{"compound": "B2 TiNi", "space_group": "Pm-3m", "system": "double counting: fixed, kelvin: 600", "method": "PBEsol+DMFT at 600 K with a fixed double counting", "magnetic-ion PDOS normalized to the total DOS at the poorer DMFT gap edge (0 when the gap is absent or determined by a wide band) [%]": 0.0, "electronic heat capacity coefficient by DMFT [mJ/(mol K²)]": 8.0}